DFT results

formula & space group & system & method & result \\
\hline
Sr$_{2}$AgAl & Amm2 & - & GGA-PBEsol & lowest q = 0 optical phonon frequency ν$_{opt}$ (minus sign if imaginary) 75.07 1/cm; total EPC strength λ 0.406; mean free path of electrons at 300 K 5.756 nm \\
Sr$_{2}$BN$_{2}$I & P2$_{1}$/m & T = 300 K & r²SCAN & lattice thermal conductivity 1.7 W/(m·K); lattice thermal conductivity κ$_{pure}$ of isotopically pure material 1.7 W/(m·K); phonon thermal conductivity for a grain size of 100 nm 1.4 W/(m·K); lattice thermal diffusivity 1.2 mm²/s; constant-volume heat capacity 1.36 MJ/(m³ K); heat-capacity-weighted phonon–phonon linewidth in per cent of frequency 1.9 \\